Simulation summary

r2SCAN meta-GGA gives MgAl2 in P63/mmc a volume of the conventional unit cell (12 atoms) of 219.2 Å³ and a volume per atom of 18.27 Å³. PET-OMat-S (machine-learned potential) predicts that KInSe in Cmcm has a unit-cell volume (12 atoms) of 363.1 Å³.